Calculated properties

At the r2SCAN level, MgMnRu2 in P4/mmm, no. 123 shows an interband ε2 (3 eV) of 15 and an interband ε2 (5 eV) of 7.9.

According to r2SCAN, Ti5Ir6Zn in Immm has an interband ε2 (0.5 eV) of 35, an interband ε2 (0.75 eV) of 27, an interband ε2 (1 eV) of 20, an interband ε2 (1.25 eV) of 22, an interband ε2 (1.5 eV) of 25 and an interband ε2 (2 eV) of 30.

According to r2SCAN, Sr2CaMg2 in P4/mbm, no. 127 has an interband ε2 (3 eV) of 2.0 and an interband ε2 (5 eV) of 2.6.

According to r2SCAN, Mg2Rh5AuB2 in P4/mbm, no. 127 has an interband ε2 (0.5 eV) of 38, an interband ε2 (0.75 eV) of 28, an interband ε2 (1 eV) of 28, an interband ε2 (1.25 eV) of 27, an interband ε2 (1.5 eV) of 27 and an interband ε2 (2 eV) of 21.